- tetragonal Au3GaSe4 (I-42m): r2SCAN+D4 unit-cell volume 394.2 Å³, number of atoms in the cell 16
- orthorhombic Fe5Ir3 (Cmmm): DFT (r2SCAN) unit-cell volume (16 atoms) 211.2 Å³
- Y6GaSi2 (P-62m): DFT (PBEsol) unit-cell volume (9 atoms) 221.3 Å³
- orthorhombic Pt2Ag (Cmcm): SevenNet-0 (machine-learned potential) unit-cell volume (12 atoms) 196.4 Å³, volume per atom 16.36 Å³
- orthorhombic Sc6Al4N3 (Cmcm): DFT (r2SCAN) unit-cell volume 2420 Å³, number of formula units Z 12, volume per atom 15.51 Å³
- monoclinic PdAgS4 (P2/c): DFT (PBEsol) unit-cell volume (12 atoms) 223.0 Å³, volume per atom 18.58 Å³
- rhombohedral FeVO3 (R-3): r2SCAN+U+rVV10 unit-cell volume (hexagonal axes, 30 atoms) 301.8 Å³, volume per atom 10.06 Å³
- rhombohedral KIBr2 (R-3m): SevenNet-0 (machine-learned potential) unit-cell volume (hexagonal axes, Z = 3) 627.4 Å³